Simulation summary

compound	symmetry	functional	onset of direct absorption at 1 per μm [eV]	theoretical onset above band gap [eV]	onset of direct absorption at 10 per μm [eV]	direct absorption at 589 nm [per μm]	efficiency of an ideal solar cell 0.5 μm thick by direct absorption [%]
Rb2AsI5	I4mm, tetragonal	r²SCAN+rVV10 shifted to the HSE06 gap	2.77	0.16	2.84	0.00	7.0
C32H24Cl2Cu2N4O6	P-1, triclinic	r²SCAN+rVV10 shifted to the HSE06 gap	3.68	0.12	5.06	0.00	0.3
RbPb2P5O15	Pc, monoclinic	r²SCAN shifted to the HSE06 gap + SOC	5.46	0.16	5.66	0.00	0.0
ordered YSBr0.5Cl0.5	Pmm2, orthorhombic	r²SCAN+rVV10 shifted to the HSE06 gap	4.30	0.42	4.41	0.00	0.0